Calculated properties

1. CaPdPtSi2 [I-4m2]: DFT-r2SCAN Ca 3d PDOS at E_F (states/eV/Ca atom) 0.39, Pd 4d PDOS at E_F (states/eV/Pd atom) 0.35, Pt 5d PDOS at E_F (states/eV/Pt atom) 0.46, Si 3p PDOS at E_F (states/eV/Si atom) 0.46
2. NpRu2RhB2 [Cmmm]: DFT-r2SCAN Np 6d PDOS at E_F (states/eV/Np atom) 0.23, Np 5f PDOS at E_F (states/eV/Np atom) 1.17, Ru 4d PDOS at E_F (states/eV/Ru atom) 0.50, Rh 4d PDOS at E_F (states/eV/Rh atom) 0.32, B 2p PDOS at E_F (states/eV/B atom) 0.11
3. Er5S7 [C2/m]: DFT-r2SCAN Er 5d PDOS at E_F (states/eV/Er atom) 0.22, S 3p PDOS at E_F (states/eV/S atom) 0.020
4. Zr2Pd3 [Cmcm, #63]: DFT-r2SCAN Zr 4d PDOS at E_F (states/eV/Zr atom) 0.82, Pd 4d PDOS at E_F (states/eV/Pd atom) 0.16
5. SrAu10In [Pmmm, #47]: DFT-r2SCAN Sr 4d PDOS at E_F (states/eV/Sr atom) 0.31, Au 5d PDOS at E_F (states/eV/Au atom) 0.10, In 5s PDOS at E_F (states/eV/In atom) 0.14, In 5p PDOS at E_F (states/eV/In atom) 0.79
6. CoNi2Pt6 [P-1, #2]: DFT-r2SCAN Co 3d PDOS at E_F (states/eV/Co atom) 0.89, Ni 3d PDOS at E_F (states/eV/Ni atom) 1.19, Pt 5d PDOS at E_F (states/eV/Pt atom) 0.73
7. La2W2C3 [P21/c, #14]: DFT-r2SCAN La 5d PDOS at E_F (states/eV/La atom) 0.40, La 4f PDOS at E_F (states/eV/La atom) 0.099, W 5d PDOS at E_F (states/eV/W atom) 0.60, C 2p PDOS at E_F (states/eV/C atom) 0.12
8. Ca2Rh4PdAs3 [P-4m2, #115]: DFT-r2SCAN Ca 3d PDOS at E_F (states/eV/Ca atom) 0.34, Rh 4d PDOS at E_F (states/eV/Rh atom) 0.76, Pd 4d PDOS at E_F (states/eV/Pd atom) 0.93, As 4s PDOS at E_F (states/eV/As atom) 0.040, As 4p PDOS at E_F (states/eV/As atom) 0.52
9. Au3Se5 [P1, #1]: r2SCAN+rVV10 Au 5d PDOS at E_F (states/eV/Au atom) 0.044, Se 4p PDOS at E_F (states/eV/Se atom) 0.076
10. Cs3KCd2F9 [P-3m1, #164]: DFT-r2SCAN Cd 4d PDOS at E_F (states/eV/Cd atom) 0.41, F 2p PDOS at E_F (states/eV/F atom) 0.35
11. La2AuAl3 [Fmmm]: DFT-r2SCAN La 5d PDOS at E_F (states/eV/La atom) 1.13, La 4f PDOS at E_F (states/eV/La atom) 0.073, Au 5d PDOS at E_F (states/eV/Au atom) 0.11, Al 3p PDOS at E_F (states/eV/Al atom) 0.48
12. Ca2MgCu3Sn4 [P-4m2, #115]: DFT-r2SCAN Ca 3d PDOS at E_F (states/eV/Ca atom) 0.27, Cu 3d PDOS at E_F (states/eV/Cu atom) 0.13, Sn 5s PDOS at E_F (states/eV/Sn atom) 0.042, Sn 5p PDOS at E_F (states/eV/Sn atom) 0.59